Calculated properties

Task: estimate the r2SCAN result for M-NdTaO4 (for T = 600 K).
Answer: wavenumber below which vibrational modes carry 50% of the heat current 70 cm⁻¹ and wavenumber below which vibrational modes carry 90% of the heat current 389 cm⁻¹

Task: estimate the r2SCAN result for Mn2WSe4 (P1) (at 300 K).
Answer: wavenumber below which vibrational modes carry 50% of the heat current 29 cm⁻¹ and wavenumber below which vibrational modes carry 90% of the heat current 57 cm⁻¹

Task: estimate the r2SCAN+U result for FeO (C2/c) (at 300 K).
Answer: wavenumber below which vibrational modes carry 50% of the heat current 94 cm⁻¹ and wavenumber below which vibrational modes carry 90% of the heat current 225 cm⁻¹

Q: What does r2SCAN give for CuAlTeSe (Cc) (for T = 600 K)?
A: The wavenumber below which vibrational modes carry 50% of the heat current is 32 cm⁻¹ and the wavenumber below which vibrational modes carry 90% of the heat current is 72 cm⁻¹.

Q: What does r2SCAN give for NaNiH3 (Pm-3m) (for T = 600 K)?
A: The wavenumber below which vibrational modes carry 50% of the heat current is 154 cm⁻¹ and the wavenumber below which vibrational modes carry 90% of the heat current is 243 cm⁻¹.

Q: What does r2SCAN give for La3CdAlS7 (P6_3) (for T = 300 K)?
A: The wavenumber below which vibrational modes carry 50% of the heat current is 34 cm⁻¹ and the wavenumber below which vibrational modes carry 90% of the heat current is 78 cm⁻¹.

Task: estimate the r2SCAN result for CdGaAsS (R3m) (for T = 600 K).
Answer: wavenumber below which vibrational modes carry 50% of the heat current 45 cm⁻¹ and wavenumber below which vibrational modes carry 90% of the heat current 104 cm⁻¹

Q: What does r2SCAN give for TiSnO4 (I-4m2) (for T = 600 K)?
A: The wavenumber below which vibrational modes carry 50% of the heat current is 90 cm⁻¹ and the wavenumber below which vibrational modes carry 90% of the heat current is 280 cm⁻¹.